ZnTe (F-43m) by GGA-PBE => hole conductivity effective mass (directional harmonic mean) 0.194 mₑ; vs expt.: hole mass 0.68 m_e (zincblende, 300 K)
Cd3Zn3SSe5 (P3m1) by GGA-PBE => hole conductivity effective mass (directional harmonic mean) 0.282 mₑ
Sc<sub>2</sub>InBN<sub>4</sub> (Cm), under biaxial strain of +0.75% in the (010) plane by r²SCAN (remark: doubtful) => hole conductivity effective mass (directional harmonic mean) 1.168 mₑ
BiSbSeTe<sub>2</sub> (R3m), atomically thin sheet, 2 monolayers by PBE+D3(BJ) => hole conductivity effective mass (directional harmonic mean) 0.293 mₑ
zinc-blende GaN (F-43m) by PBE+D3(BJ) => hole conductivity effective mass (directional harmonic mean) 0.321 mₑ; vs expt.: GaN (phase not stated): hole mass 0.6 m_e (4 K)
LaLuSc2O6 (P-3m1), +0.5% biaxial strain in the (0001) plane by LAK => hole conductivity effective mass (directional harmonic mean) 2.093 mₑ
SnGe<sub>3</sub>TeSe<sub>3</sub> (Pm), under biaxial strain of +1.6% in the (001) plane by rVV10 => hole conductivity effective mass (directional harmonic mean) 0.466 mₑ
zinc-blende SiGe (F-43m), -1.5% biaxial strain in the (001) plane, other dimensions held by GGA-PBEsol => hole conductivity effective mass (directional harmonic mean) 0.156 mₑ, strain energy per atom 5.960 meV per atom, average in-plane normal stress (+ tensile, − compressive) -3.032 GPa
MgSn<sub>5</sub>O<sub>6</sub> (P4mm), under biaxial strain of +2.25% in the (001) plane by SCAN => hole conductivity effective mass (directional harmonic mean) 1.471 mₑ
Ca5OS4 (I4/mmm) by GGA-PBEsol => hole conductivity effective mass (directional harmonic mean) 0.524 mₑ
ZnMgSSe (P3m1), pressurized to 6 GPa by DFT-LDA => hole conductivity effective mass (directional harmonic mean) 0.506 mₑ
TaY<sub>2</sub>SbO<sub>8</sub> (Cm) by r²SCAN (remark: doubtful) => hole conductivity effective mass (directional harmonic mean) 2.064 mₑ
ZnMgTe<sub>2</sub> (R3m) by LAK => hole conductivity effective mass (directional harmonic mean) 0.318 mₑ
Sn3GeS8 (I-42m) by PBE+D3(BJ) (remark: doubtful) => hole conductivity effective mass (directional harmonic mean) 1.592 mₑ
wurtzite ZnO by GGA-PBE => hole conductivity effective mass (directional harmonic mean) 0.436 mₑ; vs expt.: hole mass 0.59 m_e (overall value)
Ga<sub>2</sub>HgSe<sub>4</sub> (I-4), at the lattice parameters of HgGa<sub>2</sub>S<sub>4</sub> by WC => hole conductivity effective mass (directional harmonic mean) 0.182 mₑ